Task: estimate the r2SCAN meta-GGA result for Fe2Pd6Cu in Fmmm.
Answer: average Bader charge of Fe 0.82 e, average Bader charge of Pd -0.30 e and average Bader charge of Cu 0.17 e

Task: estimate the r2SCAN+rVV10 result for AlBr3 in P21/c.
Answer: average Bader charge of Al 2.35 e and average Bader charge of Br -0.78 e

Task: estimate the r2SCAN meta-GGA result for LaHfAu2Ga2 in P-6m2.
Answer: average Bader charge of La 1.57 e, average Bader charge of Hf 1.68 e, average Bader charge of Au -1.42 e and average Bader charge of Ga -0.21 e

Task: estimate the r2SCAN meta-GGA result for YInO3 in P6_3/mmc.
Answer: average Bader charge of Y 2.27 e, average Bader charge of In 1.92 e and average Bader charge of O -1.39 e

Q: What does r2SCAN meta-GGA give for Hf2CoIrBi2 in Pm?
A: The average Bader charge of Hf is 1.62 e, the average Bader charge of Co is -0.97 e, the average Bader charge of Ir is -1.74 e and the average Bader charge of Bi is -0.26 e.

Task: estimate the r2SCAN+rVV10 result for Rb3AuTe2 in R-3c.
Answer: average Bader charge of Rb 0.78 e, average Bader charge of Au -0.49 e and average Bader charge of Te -0.93 e

Q: What does r2SCAN+rVV10 give for CuMnIn2Te4 in I-42m?
A: The average Bader charge of Cu is 0.24 e, the average Bader charge of Mn is 0.88 e, the average Bader charge of In is 0.72 e and the average Bader charge of Te is -0.64 e.

Task: estimate the r2SCAN meta-GGA result for HfRuSi in Ima2.
Answer: average Bader charge of Hf 1.67 e, average Bader charge of Ru -0.98 e and average Bader charge of Si -0.69 e

Q: What does r2SCAN+rVV10 give for SrThP2 in R-3m?
A: The average Bader charge of Sr is 1.44 e, the average Bader charge of Th is 2.10 e and the average Bader charge of P is -1.77 e.

Task: estimate the r2SCAN meta-GGA result for PdPt in I4_1/amd.
Answer: average Bader charge of Pd 0.12 e and average Bader charge of Pt -0.12 e

Q: What does r2SCAN meta-GGA give for Sm3Co4Ge13 in Pm-3n?
A: The average Bader charge of Sm is 1.52 e, the average Bader charge of Co is -0.39 e and the average Bader charge of Ge is -0.23 e.

Q: What does r2SCAN+U give for Eu2NiMnO6 in P21/c?
A: The average Bader charge of Eu is 2.08 e, the average Bader charge of Ni is 1.35 e, the average Bader charge of Mn is 1.98 e and the average Bader charge of O is -1.25 e.

Task: estimate the r2SCAN+U result for AgCoPO4 in P-1.
Answer: average Bader charge of Ag 0.70 e, average Bader charge of Co 1.47 e, average Bader charge of P 3.87 e and average Bader charge of O -1.51 e

Task: estimate the r2SCAN meta-GGA result for Ca2PuO6 in Pnnm.
Answer: average Bader charge of Ca 1.63 e, average Bader charge of Pu 2.79 e and average Bader charge of O -1.01 e

Q: What does r2SCAN meta-GGA give for RbZn13 in Fm-3c?
A: The average Bader charge of Rb is 0.69 e and the average Bader charge of Zn is -0.05 e.

Q: What does r2SCAN+rVV10 give for C6H18O8P2Zn in C2/c?
A: The average Bader charge of Zn is 1.42 e, the average Bader charge of H is 0.23 e, the average Bader charge of C is -0.21 e, the average Bader charge of P is 3.65 e and the average Bader charge of O is -1.45 e.